Computed values

- BiZnO3 [R3]: DFT (r2SCAN) rate of change of the band gap with pressure 1.4 meV/GPa, theoretical band-gap deformation potential dE_g/d ln V -0.18 eV, theoretical volume deformation potential of the minimum direct band gap -2.55 eV, bulk modulus (K) 129 GPa
- amorphous Sb19Ge12Se41Te28: r²SCAN+rVV10 (remark: a learned potential made the glass; its conductivities tend to be high) minimum thermal conductivity at 300 K (Cahill-Pohl model) 0.24 W/m-K, Cahill-Pohl minimum thermal conductivity at high temperature 0.24 W/m-K, longitudinal elastic wave speed 2.15 km/s, shear wave velocity 1.14 km/s
- AlGaNAs [Pmm2], Pmm2 chemical order, 44% hetero-pairs: DFT-PBEsol cell volume per atom 16.0 Å3/atom
- MgZn4S5 [P3m1], Li_Zn, Wyck. 1a, frac. coords. 0 0 0.8: r²SCAN with HSE06 band edges (remark: further charges may be stable) number of singly occupied orbitals in the 0 charge state 1, number of singly occupied orbitals in the -1 charge state 0.00
- RbMoO(PO4)Cl [P4/nmm]: r²SCAN+U Gibbs free energy of OH adsorption 1.08 eV, η_OER 1.01 V, reaction free energy of the OH* → O* step 2.24 eV, absolute deviation of ΔG_O − ΔG_OH from 1.6 eV 0.64 eV
- YRh2Al5 [Immm]: DFT (r2SCAN) mean Y Bader volume 16.8 Å3, mean Rh Bader volume 35.0 Å3, mean Al Bader volume 10.5 Å3
- Au2CdSiS4 [Pmn21]: DFT-PBEsol effective mass of electrons 0.44 mₑ
- NaBi2TaO6 [R3], R3 chemical order, 29% hetero-pairs: MACE-MPA-0 (machine-learned potential) formation energy per atom -2.04 eV atom⁻¹